1. ZnGeTeO$_6$ (space group P312, No. 149): SevenNet-l3i5+D3(BJ) (machine-learned potential) cell volume V (Z = 1) 99.56 Å³
2. Zr$_4$CoIrPt$_2$Cu$_4$Al$_4$ (space group I-42m, No. 121): DFT (r2SCAN) volume of the unit cell 492.3 Å³, number of atoms in the cell 32
3. aluminum ruthenium oxide AlRuO$_4$ (space group I4$_1$md, No. 109): DFT (r2SCAN) volume of the unit cell 234.7 Å³, number of atoms in the cell 24
4. Hf-Ti-Mo compound HfTiMo$_2$ (space group P2/m, No. 10): DFT (r2SCAN) volume of the conventional unit cell 68.00 Å³, number of formula units Z 1, volume per atom 17.00 Å³
5. Sr$_3$Sc$_2$Ag$_2$O$_5$Se$_2$ (space group I4/mmm, No. 139): r2SCAN+D3(BJ) unit-cell volume 470.5 Å³, number of atoms in the cell 28, volume per atom 16.80 Å³
6. Al$_3$As$_2$Sb (space group Imm2, No. 44): AM05 unit cell volume 301.9 Å³, number of formula units Z 2
7. beryllium boride Be$_9$B$_{40}$ (space group P1, No. 1): DFT (r2SCAN) cell volume (Z = 1) 361.6 Å³
8. double perovskite barium holmium niobate: MACE-MPA-0+D3(BJ) (machine-learned potential) unit cell volume (Z = 4) 610.5 Å³
9. Ca-Mg-Zn-Ga compound CaMgZn$_2$Ga (space group I-4m2, No. 119): DFT (PBEsol) unit cell volume (Z = 2) 198.8 Å³
10. Mo-Ni-Be compound MoNi$_4$Be$_5$ (space group P4/mmm, No. 123): DFT (r2SCAN) unit-cell volume (Z = 1) 93.40 Å³, volume per atom 9.340 Å³
11. ordered Sn$_{0.5}$Ge$_{0.5}$ (space group Cm, No. 8): DFT (r2SCAN) conventional cell volume (12 atoms) 344.9 Å³
12. hcp ruthenium metal: hybrid DFT (HSE06) cell volume V (2 atoms) 26.43 Å³